Computed values

| Formula | Symmetry | Functional | Result |
|---|---|---|---|
| Mg3SnO4 | C2/m | MACE-MPA-0 (machine-learned potential) | unit cell volume 186.5 Å³; number of formula units Z 2 |
| NaAg2CrBr6 | R3 | r²SCAN+U+rVV10 | unit cell volume (hexagonal axes, 30 atoms) 779.4 Å³ |
| SrZn2AsSb | P3m1 | MACE-MPA-0 (machine-learned potential) | cell volume (5 atoms) 127.3 Å³ |
| Ba2Ir4In3Ga | P-4m2 | r²SCAN | volume of the conventional unit cell 228.5 Å³; number of atoms in the cell 10; volume per atom 22.85 Å³ |
| Ru6Ag5Zn2Al2Ge3 | P4/mmm | r²SCAN | volume of the unit cell 260.8 Å³; number of formula units Z 1 |
| Zr5In2Cd | I4/mmm | PET-OMat-S (machine-learned potential) | volume of the conventional unit cell (Z = 2) 357.0 Å³; volume per atom 22.32 Å³ |
| Nb2V2N5 | Cm | PET-MAD-S 1.6 (machine-learned potential) | unit-cell volume 185.7 Å³; number of atoms in the cell 18 |
| Mg2CdSc6Ga3 | Cmmm | PBEsol | unit cell volume 477.4 Å³; number of formula units Z 2 |
| Na4SiGeO6 | Cm | MACE-MPA-0 (machine-learned potential) | unit cell volume 334.0 Å³; number of formula units Z 2; volume per atom 13.92 Å³ |
| SnI2 | P-3m1 | HSE06+D3 | volume of the conventional unit cell 116.2 Å³; number of formula units Z 1 |
| In4Al2P3Sb3 | P3m1 | PBEsol | volume of the conventional unit cell (Z = 1) 336.7 Å³; volume per atom 28.06 Å³ |
| wurtzite SiGe | - | r²SCAN | cell volume V 85.19 Å³; number of atoms in the cell 4 |
| WC-type RuB | - | r²SCAN | conventional cell volume (Z = 1) 20.10 Å³ |
| La2Cu2Cl | P-6m2 | r²SCAN | cell volume (5 atoms) 125.2 Å³ |
| Ag2CuPbTe4 | I-42m | PBEsol | unit-cell volume (Z = 2) 490.4 Å³; volume per atom 30.65 Å³ |
| ZnBeGe2N4 | Pc | r²SCAN | cell volume (16 atoms) 163.8 Å³ |
| RbLiMn2P2 | P4/nmm | r²SCAN+rVV10 | cell volume V 239.3 Å³; number of formula units Z 2 |
| Mg3STe2 | P-3m1 | PBEsol | unit cell volume 137.1 Å³; number of formula units Z 1 |
| V2WMo2 | R-3m | r²SCAN | unit-cell volume (hexagonal axes) 219.9 Å³; number of formula units Z 3; volume per atom 14.66 Å³ |
| Cu3TaTeSe2S | Cm | r²SCAN | volume of the unit cell (16 atoms) 370.1 Å³; volume per atom 23.13 Å³ |
| CuGaI4 | C2/m | LDA | cell volume V 350.0 Å³; number of atoms in the cell 12; volume per atom 29.17 Å³ |
| ScTaAg | P4/nmm | PBEsol | unit cell volume 111.9 Å³; number of formula units Z 2; volume per atom 18.65 Å³ |
| Sn3SiCGe3 | Amm2 | PBEsol | unit-cell volume (16 atoms) 375.9 Å³ |
| BaPt3Cu2 | P6/mmm | LDA | conventional cell volume 102.8 Å³; number of formula units Z 1 |
| CdMnTe2 | Pm | r²SCAN | volume of the conventional unit cell 133.7 Å³; number of atoms in the cell 4 |
| InBN2 | P-6m2 | PET-OMAD-S (machine-learned potential) | volume of the conventional unit cell 45.92 Å³; number of atoms in the cell 4 |
| ThNiP | P-6m2 | r²SCAN | unit cell volume (3 atoms) 55.17 Å³; volume per atom 18.39 Å³ |
| MgNb2V2O8 | P21212 | r²SCAN+U | unit cell volume (Z = 2) 288.3 Å³; volume per atom 11.09 Å³ |
| HfTi4Mo3 | R-3m | r²SCAN | conventional cell volume (hexagonal axes) 404.4 Å³; number of atoms in the cell 24 |
| AlB2-type HfB2 | - | r²SCAN | unit-cell volume 29.64 Å³; number of atoms in the cell 3 |
| Bi4Se3Te3 | C2 | PBEsol | conventional cell volume 611.6 Å³; number of atoms in the cell 20; volume per atom 30.58 Å³ |
| Cu2Bi2O2SSe | P4mm | rVV10 | cell volume V (Z = 1) 140.1 Å³ |